Computed values

| Crystal | Space group | Method | Result |
|---|---|---|---|
| NaZnSb | #129 | r2SCAN meta-GGA | DOS(EF) (with SOC) 0.08 per eV per atom |
| Ti4W | #11 | r2SCAN meta-GGA | DOS(EF) (with SOC) 1.24 per eV per atom; cohesion energy calculated with SO coupling 5.17 eV per atom |
| CaBi2PuO8 | #65 | r2SCAN meta-GGA | DOS(EF) (with SOC) 0.07 per eV per atom |
| SrCuSn3 | #63 | r2SCAN meta-GGA | DOS(EF) (with SOC) 0.32 per eV per atom |
| PtAu14In | #38 | r2SCAN meta-GGA | DOS(EF) (with SOC) 0.30 per eV per atom |
| BaMgPt2Zn | #119 | r2SCAN meta-GGA | DOS(EF) (with SOC) 0.34 per eV per atom |
| AgAuZn5 | #123 | r2SCAN meta-GGA | DOS(EF) (with SOC) 0.27 per eV per atom |
| Rh2TaGe | #139 | r2SCAN meta-GGA | DOS(EF) (with SOC) 0.53 per eV per atom |